DFT results

MnPdTe4 (P2/m) / GGA-PBEsol / mean density of states in a window of roughly ±0.4 eV centred on EF: 0.581 states/eV per atom / spin polarization ratio near the Fermi energy: -22.44 % / maximum atom-resolved spin moment: 2.592 Bohr magnetons
PdRu7Si4 (I-42m), on the lattice of PdPt7Si4 / r²SCAN / mean density of states in a window of roughly ±0.4 eV centred on EF: 1.133 states/eV per atom
Pt2La3Ca (Pmc21) / HSE / mean density of states in a window of roughly ±0.4 eV centred on EF: 0.738 states/eV per atom
Mn8SeTe7 (P3m1) / rVV10 (remark: not the ground state) / mean density of states in a window of roughly ±0.4 eV centred on EF: 0.868 states/eV per atom / spin polarization ratio near the Fermi energy: -77.08 % / maximum atom-resolved spin moment: 4.368 Bohr magnetons
LaY3As4 (Cmmm), neutral Y-on-La antisite, 32-atom cell / DFT-LDA / mean density of states in a window of roughly ±0.4 eV centred on EF: 0.129 states/eV per atom
Cu7Co (I4/mmm) / r²SCAN / mean density of states in a window of roughly ±0.4 eV centred on EF: 0.348 states/eV per atom / maximum atom-resolved spin moment: 1.881 Bohr magnetons
Ta3Zr2HfN6 (P3m1), Na-on-Ta substitution (site 1 of 3), 1 in every 12 substituted / r2SCAN+SOC / mean density of states in a window of roughly ±0.4 eV centred on EF: 0.255 states/eV per atom
CuYBC (P4/nmm) / HSE / mean density of states in a window of roughly ±0.4 eV centred on EF: 0.206 states/eV per atom